DFT results

1. cubic Ga<sub>3</sub>Al (space group Pm-3m): DFT-r2SCAN unit cell volume 68.60 Å³, number of formula units Z 1
2. orthorhombic Y<sub>3</sub>Ir<sub>2</sub>Sn<sub>3</sub> (space group Cmcm): DFT-r2SCAN unit cell volume (Z = 4) 738.2 Å³
3. rhombohedral Cs<sub>2</sub>TeN<sub>2</sub> (space group R-3m): DFT (LDA) unit cell volume (hexagonal axes, Z = 3) 473.1 Å³, volume per atom 31.54 Å³
4. DyRhBi (space group P-62m): r2SCAN+rVV10 unit cell volume (9 atoms) 195.7 Å³
5. monoclinic LiHg<sub>2</sub>TlTe<sub>2</sub>Se<sub>2</sub> (space group C2): DFT-PBEsol unit cell volume 489.5 Å³, number of formula units Z 2
6. tetragonal HfMoNb (space group I4mm): PET-OMAD-S (machine-learned potential) unit cell volume (Z = 2) 106.9 Å³
7. GeSe3 (space group P21/c): r2SCAN+rVV10 unit cell volume (Z = 4) 499.2 Å³, volume per atom 31.20 Å³
8. cubic Ba<sub>2</sub>FeTeO<sub>6</sub> (space group Fm-3m): DFT-PBEsol unit cell volume 545.2 Å³, number of formula units Z 4
9. LaGaO3 (space group Imma): DFT-r2SCAN unit cell volume (20 atoms) 235.8 Å³, volume per atom 11.79 Å³
10. In4Ga2PSb5 (space group P3m1): optB86b-vdW unit cell volume (12 atoms) 381.3 Å³, volume per atom 31.77 Å³
11. BaRu6O12 (space group P4/n): DFT-r2SCAN unit cell volume 923.4 Å³, number of formula units Z 4, volume per atom 12.15 Å³
12. cubic In<sub>3</sub>GaSb<sub>4</sub> (space group P-43m): DFT-PBE unit cell volume 278.8 Å³, number of formula units Z 1
13. HfPd2Al (space group P63/mmc): GAM unit cell volume 138.4 Å³, number of atoms in the cell 8
14. monoclinic FeCoSi<sub>2</sub> (space group P2<sub>1</sub>/m): DFT-r2SCAN unit cell volume 93.52 Å³, number of formula units Z 2
15. WPd2 (space group Immm): DFT (LDA) unit cell volume 85.62 Å³, number of atoms in the cell 6, volume per atom 14.27 Å³
16. orthorhombic Ca<sub>2</sub>Zn<sub>2</sub>In (space group Immm): PET-MAD-S 1.6 (machine-learned potential) unit cell volume 241.5 Å³, number of atoms in the cell 10, volume per atom 24.15 Å³